cubic titanium(II) hydride by PET-OMat-S (machine-learned potential) -> volume of the unit cell 86.82 Å³, number of formula units Z 4
hexagonal MgSrNI (P6$_3$mc, no. 186) by DFT-PBEsol -> unit cell volume 170.9 Å³, number of formula units Z 2